First-principles data

* Li2US3 (C2/m, No. 12): r2SCAN meta-GGA bulk elastic modulus 42 GPa
* Ag2SiTeS4 (P1, No. 1): r²SCAN+rVV10 n(Ag 4d) per atom summed over filled states 9.8, centroid of the occupied Ag 4d PDOS (E_VBM = 0) -3.28 eV, n(Si 3p) per atom summed over filled states 2.2, n(Te 5s) per atom summed over filled states 1.9, centroid of the occupied Te 5s PDOS (E_VBM = 0) -10.96 eV, n(Te 5p) per atom summed over filled states 3.6
* Be4SiAs (Cmmm, No. 65): r2SCAN meta-GGA calculated energy gap 0.00 eV
* HfTa3Mo4 (P4/mmm, No. 123): PBEsol+DMFT largest long-lived d-shell local moment in the paramagnetic state 0.123 μ_B, largest instantaneous d-electron local moment 1.744 μ_B, mass enhancement m*/m 1.084
* Y2Co2IrB6 (Cmmm): r2SCAN meta-GGA mean atoms-in-molecules (AIM) charge on Y 1.83 e, mean atoms-in-molecules (AIM) charge on Co 0.01 e, mean atoms-in-molecules (AIM) charge on Ir -0.85 e, mean atoms-in-molecules (AIM) charge on B -0.47 e
* Ru6CuP4 (P-6m2, No. 187): r2SCAN meta-GGA Re εr at 633 nm wavelength 3.8, imaginary relative permittivity (2nk) at 633 nm 27
* C6H18MnN4Se3Sn (P-1, No. 2): r²SCAN+rVV10 m*_DOS (electrons) 3.3 m0, CB effective density of states at 300 K 1.5e+20 cm⁻³, energy separation to the next conduction band of the same spin 0.12 eV, hole effective mass mp* 14 m0, hole DOS effective mass 12 m0, Nv at 300 K 1e+21 cm⁻³
* K5Na3I8 (R-3m): r²SCAN+rVV10 mean atoms-in-molecules (AIM) charge on K 0.82 e, mean atoms-in-molecules (AIM) charge on Na 0.88 e, mean atoms-in-molecules (AIM) charge on I -0.84 e
* K5PuO6 (C2/m, No. 12): r2SCAN meta-GGA hole effective mass at 8° from the a axis 8.8 m0, hole effective mass along the b axis 9.1 m0, valence-band hole effective mass at an angle of 8° to the reciprocal axis c* 26 m0
* BaSrTa2O7 (Immm, No. 71), at a temperature of 600 K: r2SCAN meta-GGA wavenumber below which modes carry 50% of the heat in a polycrystal with 100 nm grains 103 cm⁻¹, wavenumber below which modes carry 90% of the heat in a polycrystal with 100 nm grains 360 cm⁻¹
* α-AgSbS2 (C2/c, No. 15), interstitial S (S_i): r²SCAN with HSE06 band edges (2+/0) level relative to the valence band maximum 0.42 eV, (2+/0) level's depth below the conduction band minimum 1.70 eV, (0/2-) level relative to the valence band maximum 1.53 eV, (0/2-) level's depth below the conduction band minimum 0.59 eV
* Sc3Ru4Bi (Im-3m), (100) surface: r²SCAN+rVV10 surface energy per unit area 2.39 J m⁻²
* Ra2MnGe2O7 (P-42_1m, No. 113): r²SCAN+U mean Ra Bader volume 28.9 Å^3, mean Mn Bader volume 13.2 Å^3, mean Ge Bader volume 8.5 Å^3, mean O Bader volume 17.3 Å^3
* ordered TaW0.8Mo0.2 (P4/mmm, No. 123): r2SCAN meta-GGA (remark: metallic, and in good metals electrons carry most of the heat) Pugh's ratio B/G 3.49, vl 4.51 km/s, shear wave velocity 2.05 km/s, mean acoustic wave velocity 2.32 km/s, ΘD 269 K, amorphous limit of the lattice thermal conductivity 0.73 W/m·K
* AgZn2AlSe4 (I-42m, No. 121), Se-site N (N_Se), growth conditions most conducive to defect formation: r²SCAN with HSE06 band edges (remark: further charges may be stable) formation energy in the +1 charge state with the Fermi level at the valence band maximum 3.85 eV, formation energy in the 0 charge state with the Fermi level at the valence band maximum 3.40 eV, formation energy in the -1 charge state with the Fermi level at the valence band maximum 3.77 eV
* ZrRe2B3 (Cmcm): r2SCAN meta-GGA V/N 10.9 A^3/atom
* AgVTeO5 (P2_1/c, No. 14): r2SCAN meta-GGA V/N 13.9 A^3/atom
* Na4Mg3H10 (I4/mmm, No. 139): r2SCAN meta-GGA (remark: has imaginary modes; without LO-TO splitting) ω_max(Γ) 1513 cm⁻¹
* Ta2Pt3Se8 (Pbam, No. 55), Se-site As (As_Se), 4g position, fractional coordinates 0.03, 0.84, 0, growth environment where the defect forms most readily: r²SCAN with HSE06 band edges ΔHf (EF = E_VBM + Eg/2) 1.25 eV
* Y2AlH2 (Cmcm), (061) surface: r2SCAN meta-GGA surface energy per unit area 0.98 J m⁻²
* ZrAgCu (P-6m2, No. 187), neutral Zr monovacancy (V_Zr), periodic cell with 36 atoms: DFT (PBEsol) density of states N(E) averaged over approximately EF ± 0.4 eV 0.678 states/eV per atom
* Sr2Cu(PO4)2 (C2/m, No. 12), at a temperature of 600 K: r2SCAN meta-GGA phonon frequency below which 50% of the heat is carried 65 cm⁻¹, phonon frequency below which 90% of the heat is carried 336 cm⁻¹
* MgZr2 (Cmcm, No. 63): r2SCAN meta-GGA principal component of the electric field gradient at the magnesium site 0.61 ×10²¹ V/m², ηQ(Mg) 0.97, absolute value of the nuclear quadrupole coupling constant of magnesium 2.94 MHz, highest-frequency Mg NQR line 0.783 MHz
* CaLa4S5 (I4/m): r²SCAN+rVV10 shear modulus of elasticity 43.8 GPa, elastic modulus (E) 112 GPa, Poisson ratio (ν) 0.27, ρ 5.06 g cm⁻³, bulk modulus 82.2 GPa, universal anisotropy 1.9
* Tl3La2ScTe6 (C2/m, No. 12): r²SCAN+rVV10 V/N 35.2 A^3/atom
* LiAg3ZrSe4 (P-43m, No. 215): DFT (PBEsol) static dielectric constant ε0 9.4
* CsPb2HgBr8 (P-1): HSE06 hybrid DFT calculated energy gap 0.00 eV
* Ba2Sr2Ca3 (R-3m, No. 166): r2SCAN meta-GGA bulk elastic modulus 12 GPa
* Ta4SnB3 (P6_3/mmc, No. 194): r2SCAN meta-GGA Ta 5d PDOS at EF (states/eV/Ta atom) 0.34, Sn 5s PDOS at EF (states/eV/Sn atom) 0.007, Sn 5p PDOS at EF (states/eV/Sn atom) 0.10, B 2p PDOS at EF (states/eV/B atom) 0.063
* ordered Mg0.5Hg0.5Te (P3m1, No. 156): r2SCAN meta-GGA lowest zone-center optical phonon frequency (negative if imaginary) 27.56 cm⁻¹, direction-averaged lattice contribution to the thermal conductivity at 300 K 2.198 W/m·K, in-plane (⊥ c) lattice thermal conductivity at 300 K 2.467 W/m·K, c-axis lattice thermal conductivity at 300 K 1.660 W/m·K, average lattice thermal conductivity of the isotopically pure crystal at 300 K 2.217 W/m·K
* C12H12Cl2CuN4O10 (P-1): r²SCAN+rVV10 shear modulus of elasticity 5.6 GPa, elastic modulus (E) 15.2 GPa, Poisson ratio (ν) 0.35, ρ 1.99 g cm⁻³, bulk modulus 14.0 GPa, universal anisotropy 8.6
* perovskite CaZrS3 (Pnma), S vacancy, site 4c at 0.46 0.25 0.63: r²SCAN with HSE06 band edges (remark: further charges may be stable) (2+/+) level relative to the valence band maximum 2.01 eV, (2+/+) level's depth below the conduction band minimum 0.01 eV, (+/0) level relative to the valence band maximum 2.02 eV, (+/0) level's depth below the conduction band minimum 0.00 eV